MgWO4 (P-1) by a learned potential, harmonic, on a structure that the potential relaxed and DFT didn't -> edge ratio ν_high/ν_low of the lowest-lying vibrational band gap predicted by an ML potential (1 for a gapless spectrum) 1.03, zero-point vibrational energy (ZPVE) from a machine-learning interatomic potential 76.4 meV atom⁻¹, vibrational entropy at 298 K from a machine-learning potential 105.6 J/(mol K); vs measured: MgWO4 (monoclinic, P2/c): standard entropy = 101.2 J/(mol K) (298 K)
Ca3HfO5 (No. 14) by PET-MAD, harmonic, on a structure that the potential relaxed and DFT didn't -> edge ratio ν_high/ν_low of the lowest-lying vibrational band gap predicted by an ML potential (1 for a gapless spectrum) 1.04, zero-point vibrational energy (ZPVE) from a machine-learning interatomic potential 58.6 meV atom⁻¹, vibrational entropy at 298 K from a machine-learning potential 182.7 J/(mol K)
RbLiHgS2 (No. 119) by a learned potential, harmonic, on a structure that the potential relaxed and DFT didn't -> edge ratio ν_high/ν_low of the lowest-lying vibrational band gap predicted by an ML potential (1 for a gapless spectrum) 1.14, zero-point vibrational energy (ZPVE) from a machine-learning interatomic potential 31.7 meV atom⁻¹, vibrational entropy at 298 K from a machine-learning potential 187.0 J/(mol K)
Ba3AsP2 (No. 189) by a learned potential, harmonic, on a structure that the potential relaxed and DFT didn't -> edge ratio ν_high/ν_low of the lowest-lying vibrational band gap predicted by an ML potential (1 for a gapless spectrum) 1.04, zero-point vibrational energy (ZPVE) from a machine-learning interatomic potential 25.5 meV atom⁻¹, vibrational entropy at 298 K from a machine-learning potential 238.2 J/(mol K)
LaAg6Cd5 (No. 88), element: La by a learned potential, harmonic, on a structure that the potential relaxed and DFT didn't -> edge ratio ν_high/ν_low of the lowest-lying vibrational band gap predicted by an ML potential (1 for a gapless spectrum) 1, zero-point vibrational energy (ZPVE) from a machine-learning interatomic potential 18.7 meV atom⁻¹, vibrational entropy at 298 K from a machine-learning potential 550 J/(mol K), average vibrational frequency of La from a machine-learning potential 72 cm-1, single-axis rms vibrational amplitude of lanthanum at 298 K with a machine learning interatomic potential 0.118 angstrom
Cu2RuS3 (Pca21) by PET-MAD, harmonic, on a structure that the potential relaxed and DFT didn't -> edge ratio ν_high/ν_low of the lowest-lying vibrational band gap predicted by an ML potential (1 for a gapless spectrum) 1.08, zero-point vibrational energy (ZPVE) from a machine-learning interatomic potential 41.1 meV atom⁻¹, vibrational entropy at 298 K from a machine-learning potential 174.0 J/(mol K)
Zn2TiMoN4 (No. 160) by PET-MAD, harmonic, on a structure that the potential relaxed and DFT didn't -> edge ratio ν_high/ν_low of the lowest-lying vibrational band gap predicted by an ML potential (1 for a gapless spectrum) 1.05, zero-point vibrational energy (ZPVE) from a machine-learning interatomic potential 70.9 meV atom⁻¹, vibrational entropy at 298 K from a machine-learning potential 141.6 J/(mol K)
SrCu3O3 (Cmmm) by PET-OMat, harmonic, on a structure that the potential relaxed and DFT didn't -> edge ratio ν_high/ν_low of the lowest-lying vibrational band gap predicted by an ML potential (1 for a gapless spectrum) 1.04, zero-point vibrational energy (ZPVE) from a machine-learning interatomic potential 45.0 meV atom⁻¹, vibrational entropy at 298 K from a machine-learning potential 191.1 J/(mol K)
Nb2OTe2 (No. 11) by PET-MAD, harmonic, on a structure that the potential relaxed and DFT didn't -> edge ratio ν_high/ν_low of the lowest-lying vibrational band gap predicted by an ML potential (1 for a gapless spectrum) 1.05, zero-point vibrational energy (ZPVE) from a machine-learning interatomic potential 38.2 meV atom⁻¹, vibrational entropy at 298 K from a machine-learning potential 161.0 J/(mol K)
Ti2Ni4P3 (No. 189) by PET-MAD, harmonic, on a structure that the potential relaxed and DFT didn't -> edge ratio ν_high/ν_low of the lowest-lying vibrational band gap predicted by an ML potential (1 for a gapless spectrum) 1.02, zero-point vibrational energy (ZPVE) from a machine-learning interatomic potential 44.9 meV atom⁻¹, vibrational entropy at 298 K from a machine-learning potential 226.8 J/(mol K)
BiNi2TiO6 (R3) by PET-OMat, harmonic, on a structure that the potential relaxed and DFT didn't -> edge ratio ν_high/ν_low of the lowest-lying vibrational band gap predicted by an ML potential (1 for a gapless spectrum) 1.02, zero-point vibrational energy (ZPVE) from a machine-learning interatomic potential 60.7 meV atom⁻¹, vibrational entropy at 298 K from a machine-learning potential 203 J/(mol K)
Au3SbSe4 (No. 2) by PET-MAD, harmonic, on a structure that the potential relaxed and DFT didn't -> edge ratio ν_high/ν_low of the lowest-lying vibrational band gap predicted by an ML potential (1 for a gapless spectrum) 1.17, zero-point vibrational energy (ZPVE) from a machine-learning interatomic potential 22.3 meV atom⁻¹, vibrational entropy at 298 K from a machine-learning potential 358.4 J/(mol K)
MnMoO4 (manganese(II) molybdate) (No. 88) by a learned potential, harmonic, on a structure that the potential relaxed and DFT didn't -> edge ratio ν_high/ν_low of the lowest-lying vibrational band gap predicted by an ML potential (1 for a gapless spectrum) 1.58, zero-point vibrational energy (ZPVE) from a machine-learning interatomic potential 67.4 meV atom⁻¹, vibrational entropy at 298 K from a machine-learning potential 130.2 J/(mol K); vs measured: MnMoO4 (monoclinic, C2/m): standard entropy = 136 J/(mol K) (298 K)
Na6Cu3Ti2GeO12 (No. 12) by a learned potential, harmonic, on a structure that the potential relaxed and DFT didn't -> edge ratio ν_high/ν_low of the lowest-lying vibrational band gap predicted by an ML potential (1 for a gapless spectrum) 1, zero-point vibrational energy (ZPVE) from a machine-learning interatomic potential 62.9 meV atom⁻¹, vibrational entropy at 298 K from a machine-learning potential 446 J/(mol K)
In3AsS2 (No. 31) by a learned potential, harmonic, on a structure that the potential relaxed and DFT didn't -> edge ratio ν_high/ν_low of the lowest-lying vibrational band gap predicted by an ML potential (1 for a gapless spectrum) 1.05, zero-point vibrational energy (ZPVE) from a machine-learning interatomic potential 31.8 meV atom⁻¹, vibrational entropy at 298 K from a machine-learning potential 216.0 J/(mol K)
SnNbF6 (No. 137) by PET-MAD, harmonic, on a structure that the potential relaxed and DFT didn't -> edge ratio ν_high/ν_low of the lowest-lying vibrational band gap predicted by an ML potential (1 for a gapless spectrum) 1.06, zero-point vibrational energy (ZPVE) from a machine-learning interatomic potential 49.4 meV atom⁻¹, vibrational entropy at 298 K from a machine-learning potential 203.2 J/(mol K)